First-principles data

[r2SCAN] orthorhombic InBi2AgS5 [#36]: field gradient Vzz (Ag) = 2.47 ×10²¹ V/m², field gradient's asymmetry (Ag) = 0.86, field gradient Vzz (In) = 4.50 ×10²¹ V/m², field gradient's asymmetry (In) = 0.21, quadrupole coupling size (In) = 84.0 MHz, highest NQR line (In) = 13.9 MHz
[r²SCAN+U] Sr3Fe2Ge3O12 [Ia-3d]: field gradient Vzz (Sr) = -6.83 ×10²¹ V/m², field gradient's asymmetry (Sr) = 0.49, quadrupole coupling size (Sr) = 50.3 MHz, highest NQR line (Sr) = 8.23 MHz, field gradient Vzz (Fe) = 3.22 ×10²¹ V/m², field gradient's asymmetry (Fe) = 0.00
[r2SCAN] tetragonal In2ZnMgSr [#119]: field gradient Vzz (In) = -1.97 ×10²¹ V/m², field gradient's asymmetry (In) = 0.90, quadrupole coupling size (In) = 36.8 MHz, highest NQR line (In) = 5.72 MHz
[r²SCAN+rVV10] orthorhombic Na3IBr2 [#71]: field gradient Vzz (I) = -3.37 ×10²¹ V/m², field gradient's asymmetry (I) = 0.61, quadrupole coupling size (I) = 56.0 MHz, highest NQR line (I) = 15.8 MHz, field gradient Vzz (Br) = 1.02 ×10²¹ V/m², field gradient's asymmetry (Br) = 0.53
[r2SCAN] monoclinic Zn2AgSr2 [#12]: field gradient Vzz (Ag) = 8.20 ×10²¹ V/m², field gradient's asymmetry (Ag) = 0.04
[r2SCAN] tetragonal OsFeRbP2 [#119]: field gradient Vzz (Rb) = -4.46 ×10²¹ V/m², field gradient's asymmetry (Rb) = 0.01, quadrupole coupling size (Rb) = 14.4 MHz, highest NQR line (Rb) = 7.20 MHz
[r²SCAN+rVV10] Sr2Au4SnSb3 [P-4m2]: field gradient Vzz (Sr) = 1.08 ×10²¹ V/m², field gradient's asymmetry (Sr) = 0.59, quadrupole coupling size (Sr) = 7.97 MHz, highest NQR line (Sr) = 1.29 MHz, field gradient Vzz (Sn) = -19.1 ×10²¹ V/m², field gradient's asymmetry (Sn) = 0.00
[r²SCAN+U] Sr6Ca2Co3Fe5O24 [P2]: field gradient Vzz (Ca) = -1.30 ×10²¹ V/m², field gradient's asymmetry (Ca) = 0.31, quadrupole coupling size (Ca) = 1.28 MHz, highest NQR line (Ca) = 0.272 MHz
[r²SCAN+U] trigonal VCrInF6 [#149]: field gradient Vzz (F) = 6.78 ×10²¹ V/m², field gradient's asymmetry (F) = 0.99
[r2SCAN] orthorhombic LaOF [#62]: field gradient Vzz (La) = 10.1 ×10²¹ V/m², field gradient's asymmetry (La) = 0.86, quadrupole coupling size (La) = 50.6 MHz, highest NQR line (La) = 9.97 MHz, field gradient Vzz (O) = -0.35 ×10²¹ V/m², field gradient's asymmetry (O) = 0.54
[r2SCAN] monoclinic Zn3Ni2Sc2 [#12]: field gradient Vzz (Sc) = 2.04 ×10²¹ V/m², field gradient's asymmetry (Sc) = 0.09, quadrupole coupling size (Sc) = 10.9 MHz, highest NQR line (Sc) = 2.33 MHz, field gradient Vzz (Ni) = 4.07 ×10²¹ V/m², field gradient's asymmetry (Ni) = 0.14
[r²SCAN+rVV10] monoclinic SnZrS3 [#11]: field gradient Vzz (Zr) = 3.48 ×10²¹ V/m², field gradient's asymmetry (Zr) = 0.32, quadrupole coupling size (Zr) = 14.8 MHz, highest NQR line (Zr) = 4.36 MHz, field gradient Vzz (Sn) = 11.2 ×10²¹ V/m², field gradient's asymmetry (Sn) = 0.80
[r²SCAN+rVV10] monoclinic Bi4SbS7 [#8]: field gradient Vzz (Sb) = 8.65 ×10²¹ V/m², field gradient's asymmetry (Sb) = 0.49, quadrupole coupling size (Sb) = 114 MHz, highest NQR line (Sb) = 32.7 MHz
[r2SCAN] scheelite-type ReNaO4: field gradient Vzz (Na) = -0.47 ×10²¹ V/m², field gradient's asymmetry (Na) = 0.00, quadrupole coupling size (Na) = 1.18 MHz, highest NQR line (Na) = 0.588 MHz, field gradient Vzz (Re) = 6.58 ×10²¹ V/m², field gradient's asymmetry (Re) = 0.00
[r²SCAN+rVV10] monoclinic C13H13ClFNO6 [#4]: field gradient Vzz (N) = -3.09 ×10²¹ V/m², field gradient's asymmetry (N) = 0.11, quadrupole coupling size (N) = 1.52 MHz, highest NQR line (N) = 1.19 MHz, field gradient Vzz (Cl) = 34.9 ×10²¹ V/m², field gradient's asymmetry (Cl) = 0.10
[r2SCAN] tetragonal Ga3Pd4Sr2Si [#115]: field gradient Vzz (Sr) = 0.10 ×10²¹ V/m², field gradient's asymmetry (Sr) = 0.70, quadrupole coupling size (Sr) = 0.741 MHz, highest NQR line (Sr) = 0.119 MHz, field gradient Vzz (Si) = -2.30 ×10²¹ V/m², field gradient's asymmetry (Si) = 0.00